First-principles data

When Ge13P10S40Te37 glass is calculated with r2SCAN+rVV10 (remark: a learned potential made the glass; the alloy has partly unmixed), the harmonic lattice specific heat C_V at 100 K is 0.213 J/(g K), the harmonic lattice specific heat C_V at 150 K is 0.258 J/(g K), the harmonic lattice specific heat C_V at 200 K is 0.286 J/(g K), the harmonic lattice specific heat C_V at 250 K is 0.302 J/(g K), the harmonic lattice specific heat C_V at 300 K is 0.313 J/(g K) and the harmonic lattice specific heat C_V at 400 K is 0.325 J/(g K). We ran r2SCAN+rVV10 on Sb35Ge25Se40 glass (remark: a learned potential made the glass) and found that its harmonic lattice specific heat C_V at 100 K is 0.199 J/(g K), its harmonic lattice specific heat C_V at 150 K is 0.232 J/(g K), its harmonic lattice specific heat C_V at 200 K is 0.247 J/(g K), its harmonic lattice specific heat C_V at 250 K is 0.255 J/(g K), its harmonic lattice specific heat C_V at 300 K is 0.259 J/(g K) and its harmonic lattice specific heat C_V at 400 K is 0.264 J/(g K). When 35B2O3-57.1SiO2-7.9P2O5 glass (mol%) is calculated with r2SCAN+rVV10 (remark: a learned potential made the glass), the harmonic lattice specific heat C_V at 500 K is 1.06 J/(g K) and the harmonic lattice specific heat C_V at 600 K is 1.15 J/(g K). When non-crystalline Fe68B25Sc7 is calculated with r²SCAN (remark: a learned potential made the glass), the harmonic lattice specific heat C_V at 100 K is 0.235 J/(g K), the harmonic lattice specific heat C_V at 150 K is 0.342 J/(g K), the harmonic lattice specific heat C_V at 200 K is 0.408 J/(g K), the harmonic lattice specific heat C_V at 250 K is 0.451 J/(g K), the harmonic lattice specific heat C_V at 300 K is 0.480 J/(g K) and the harmonic lattice specific heat C_V at 400 K is 0.514 J/(g K). We ran r2SCAN+rVV10 on Sb22S78 glass (remark: a learned potential made the glass) and found that its harmonic lattice specific heat C_V at 500 K is 0.463 J/(g K) and its harmonic lattice specific heat C_V at 600 K is 0.468 J/(g K). We ran r²SCAN on non-crystalline Co71P20B9 (remark: a learned potential made the glass) and found that its harmonic lattice specific heat C_V at 100 K is 0.226 J/(g K), its harmonic lattice specific heat C_V at 150 K is 0.324 J/(g K), its harmonic lattice specific heat C_V at 200 K is 0.383 J/(g K), its harmonic lattice specific heat C_V at 250 K is 0.419 J/(g K), its harmonic lattice specific heat C_V at 300 K is 0.443 J/(g K) and its harmonic lattice specific heat C_V at 400 K is 0.469 J/(g K). When amorphous Hf74Sc26 oxide is calculated with r2SCAN+rVV10 (remark: a learned potential made the glass), the harmonic lattice specific heat C_V at 500 K is 0.368 J/(g K) and the harmonic lattice specific heat C_V at 600 K is 0.380 J/(g K). When amorphous Zn53Sn47 oxide is calculated with r2SCAN+rVV10 (remark: a learned potential made the glass), the harmonic lattice specific heat C_V at 500 K is 0.488 J/(g K) and the harmonic lattice specific heat C_V at 600 K is 0.503 J/(g K). When As24Se76 glass is calculated with r2SCAN+rVV10 (remark: a learned potential made the glass), the harmonic lattice specific heat C_V at 500 K is 0.314 J/(g K) and the harmonic lattice specific heat C_V at 600 K is 0.315 J/(g K). We ran r2SCAN+rVV10 on 58HfO2-42MgO glass (mol%) (remark: a learned potential made the glass) and found that its harmonic lattice specific heat C_V at 500 K is 0.413 J/(g K) and its harmonic lattice specific heat C_V at 600 K is 0.427 J/(g K). When 61.7SiO2-13Al2O3-10.5La2O3-14.8SrO glass (mol%) is calculated with r2SCAN+rVV10 (remark: a learned potential made the glass), the harmonic lattice specific heat C_V at 500 K is 0.689 J/(g K) and the harmonic lattice specific heat C_V at 600 K is 0.725 J/(g K). When amorphous Zr32Cu31Ta19P18 is calculated with r²SCAN (remark: a learned potential made the glass), the harmonic lattice specific heat C_V at 500 K is 0.273 J/(g K) and the harmonic lattice specific heat C_V at 600 K is 0.276 J/(g K). When B48C37H15 glass (2.484 g/cm3) is calculated with r2SCAN+rVV10 (remark: a learned potential made the glass; the glass is under strong stress), the harmonic lattice specific heat C_V at 100 K is 0.143 J/(g K), the harmonic lattice specific heat C_V at 150 K is 0.338 J/(g K), the harmonic lattice specific heat C_V at 200 K is 0.564 J/(g K), the harmonic lattice specific heat C_V at 250 K is 0.791 J/(g K), the harmonic lattice specific heat C_V at 300 K is 1.00 J/(g K) and the harmonic lattice specific heat C_V at 400 K is 1.36 J/(g K). When As14Te86 glass is calculated with r2SCAN+rVV10 (remark: a learned potential made the glass), the harmonic lattice specific heat C_V at 100 K is 0.174 J/(g K), the harmonic lattice specific heat C_V at 150 K is 0.191 J/(g K), the harmonic lattice specific heat C_V at 200 K is 0.198 J/(g K), the harmonic lattice specific heat C_V at 250 K is 0.201 J/(g K), the harmonic lattice specific heat C_V at 300 K is 0.203 J/(g K) and the harmonic lattice specific heat C_V at 400 K is 0.205 J/(g K). When 47.5ZrO2-13Al2O3-20.3HfO2-19.2SiO2 glass (mol%) is calculated with r2SCAN+rVV10 (remark: a learned potential made the glass), the harmonic lattice specific heat C_V at 100 K is 0.166 J/(g K), the harmonic lattice specific heat C_V at 150 K is 0.264 J/(g K), the harmonic lattice specific heat C_V at 200 K is 0.345 J/(g K), the harmonic lattice specific heat C_V at 250 K is 0.407 J/(g K), the harmonic lattice specific heat C_V at 300 K is 0.455 J/(g K) and the harmonic lattice specific heat C_V at 400 K is 0.519 J/(g K). We ran r2SCAN+rVV10 on 81.8In2O3-18.2MgO glass (mol%) (remark: a learned potential made the glass) and found that its harmonic lattice specific heat C_V at 100 K is 0.168 J/(g K), its harmonic lattice specific heat C_V at 150 K is 0.246 J/(g K), its harmonic lattice specific heat C_V at 200 K is 0.305 J/(g K), its harmonic lattice specific heat C_V at 250 K is 0.347 J/(g K), its harmonic lattice specific heat C_V at 300 K is 0.376 J/(g K) and its harmonic lattice specific heat C_V at 400 K is 0.413 J/(g K). When Si36C43H21 glass (2.476 g/cm3) is calculated with r2SCAN+rVV10 (remark: a learned potential made the glass), the harmonic lattice specific heat C_V at 500 K is 1.15 J/(g K) and the harmonic lattice specific heat C_V at 600 K is 1.24 J/(g K). We ran r2SCAN+rVV10 on Ge12Sn11Te39Se38 glass (remark: a learned potential made the glass) and found that its harmonic lattice specific heat C_V at 100 K is 0.188 J/(g K), its harmonic lattice specific heat C_V at 150 K is 0.215 J/(g K), its harmonic lattice specific heat C_V at 200 K is 0.227 J/(g K), its harmonic lattice specific heat C_V at 250 K is 0.233 J/(g K), its harmonic lattice specific heat C_V at 300 K is 0.237 J/(g K) and its harmonic lattice specific heat C_V at 400 K is 0.240 J/(g K).